Calculated properties

P21/m MoTe2(001) on P21/c HfO2(11-1) | r2SCAN+rVV10 | d_min (film–substrate) 3.02 Å | interface dipole Δ -0.515 eV
I4/mmm In(110) on Pa-3 SrN2O6(100) | r2SCAN+rVV10 | d_min (film–substrate) 2.80 Å | interface dipole Δ -0.442 eV
Mo₂C (101)/t-ZrO₂ (101) interface | r2SCAN+rVV10 | d_min (film–substrate) 2.09 Å | interface dipole Δ -0.237 eV
Co₂B (110)/HfS₂ (0001) interface | r2SCAN+rVV10 | d_min (film–substrate) 2.21 Å | interface dipole Δ -0.447 eV
Au (110)/Sr₃SiO (100) interface | r2SCAN+rVV10 | d_min (film–substrate) 2.36 Å | interface dipole Δ 2.91 eV
P3221 SiO2(10-10) on P63mc GaN(10-10) | r2SCAN+rVV10 | d_min (film–substrate) 1.78 Å
RuAl (100)/Li₂S (111) interface | r2SCAN+rVV10 | d_min (film–substrate) 2.39 Å | interface dipole Δ 2.38 eV
HoHg (111)/Se (101̄0) interface | r2SCAN+rVV10 | d_min (film–substrate) 2.76 Å | interface dipole Δ -1.63 eV
Fm-3m Pb(111) on P63/mmc InSe(0001) | r2SCAN+rVV10 | d_min (film–substrate) 3.41 Å | interface dipole Δ -0.513 eV
P-3m1 Ni2In3(10-10) on R-3m CdCN2(01-12) | r2SCAN+rVV10 | d_min (film–substrate) 1.99 Å | interface dipole Δ 0.06 eV
Rh (100)/SnO (001) interface | r2SCAN+rVV10 | d_min (film–substrate) 2.79 Å | interface dipole Δ 0.850 eV
Au (111)/Y₂O₃ (110) interface | r2SCAN+rVV10 | d_min (film–substrate) 2.27 Å | interface dipole Δ 1.57 eV